Computed values

Q: What does r2SCAN meta-GGA give for InPaO4 in C2/c?
A: The net magnetic moment per formula unit is 0.00 μB.

Q: What does r2SCAN+U+rVV10 give for K2CuMnCl6 in P4/mnc?
A: The magnetic moment is 4.0 μB/formula unit.

Q: What does r2SCAN meta-GGA give for Ba2PdTl in P-3m1?
A: The net moment is 0.1 μB per formula unit.

Q: What does r2SCAN meta-GGA give for GdPt3 in P63/mmc?
A: The net magnetic moment is 0.00 μB/formula unit.

Q: What does HSE06 hybrid DFT give for LuFeNO in P4/mmm (remark: another spin order may be lower)?
A: The magnetic moment is 4.0 μB per formula unit.

Q: What does HSEsol give for MnAl2Te4 in I-42m?
A: The total magnetic moment is 0.00 μB/formula unit.

Task: estimate the r2SCAN+rVV10 result for In4SnSe4 in Pa-3.
Answer: net magnetic moment per formula unit 0.00 μB

Q: What does r2SCAN+rVV10 give for WMoS4 in R3m?
A: The net magnetic moment is 0.00 μB per formula unit.

Task: estimate the r2SCAN meta-GGA result for Heusler YbPd2Pb (remark: the magnetic order is undecided).
Answer: magnetic moment 0.00 μB per formula unit

Q: What does r2SCAN+rVV10 give for Cu2InAlS4 in I-4?
A: The total spin moment per formula unit is 0.00 μB.

Task: estimate the r2SCAN meta-GGA result for HgTl6 in R-3.
Answer: magnetic moment 0.00 μB/formula unit

Q: What does revPBE+D3 give for tetragonal dimanganese boride (remark: in its own antiferromagnetic order)?
A: The magnetic moment is 0.00 μB/formula unit.

Q: What does revTPSS give for MnPd in P4/mmm?
A: The total magnetic moment is 0.00 μB/formula unit.

Task: estimate the HSE06+D3 result for (NH4)2W3(S2)6S in P31m.
Answer: magnetic moment per formula unit 0.00 μB

Q: What does r2SCAN+rVV10 give for LiCaAs in Pnma?
A: The total spin moment is 0.00 μB per formula unit.

Task: estimate the TPSS result for NiPt2 in Fm-3m (remark: another spin order may be lower).
Answer: net magnetic moment 1.83 μB per formula unit

Task: estimate the DFT (PBE) result for BaP2N4 in P-31m.
Answer: total magnetic moment per formula unit 0.00 μB

Task: estimate the HISS result for CaCoS2O8 in C2/m (remark: other calculations of this phase find no net moment).
Answer: magnetic moment 3.0 μB/formula unit

Task: estimate the r2SCAN+U result for LaMn2AsF4 in Pmmm.
Answer: net moment 0.00 μB per formula unit

Task: estimate the r2SCAN meta-GGA result for FeRu2Co5Ni2 in Cm (remark: another spin order may be lower).
Answer: total magnetic moment 13.51 μB per formula unit

Task: estimate the v2-sregTM result for MnRhPt6 in I4/mmm.
Answer: magnetic moment 0.00 μB/formula unit

Task: estimate the DFT-LDA result for Cr2SeTe in P4mm.
Answer: magnetic moment per formula unit 0.49 μB

Task: estimate the r2SCAN+rVV10 result for AsTe5 in Cmmm.
Answer: net magnetic moment per formula unit 0.00 μB

Task: estimate the LAK result for potassium ferrate(V) in I4/mmm (remark: another spin order may be lower).
Answer: net moment 5.00 μB/formula unit

Q: What does r2SCAN meta-GGA give for BaSr2Mn2O5 in Immm (remark: another spin order may be lower)?
A: The magnetic moment per formula unit is 7.67 μB.

Q: What does HISS give for CrFeCoSn in F-43m (remark: another spin order may be lower)?
A: The total spin moment is 8.77 μB per formula unit.

Task: estimate the r2SCAN meta-GGA result for Zr2NiAs2 in P63/mmc.
Answer: total magnetic moment per formula unit 0.00 μB

Task: estimate the r2SCAN meta-GGA result for Co2Ni3Al4 in C2/m.
Answer: magnetic moment per formula unit 3.45 μB

Q: What does r2SCAN meta-GGA give for MgReO4 in P2/c?
A: The net magnetic moment is 1.00 μB per formula unit.

Q: What does r2SCAN+rVV10 give for CuRuO4 in Pnc2?
A: The total spin moment is 0.00 μB/formula unit.

Task: estimate the r2SCAN meta-GGA result for Mg2Zr6CN7 in Fm-3m.
Answer: magnetic moment 0.00 μB per formula unit

Q: What does r2SCAN+U+rVV10 give for CoRuBr6 in C2 (remark: the magnetic order is undecided)?
A: The net moment is 0.00 μB/formula unit.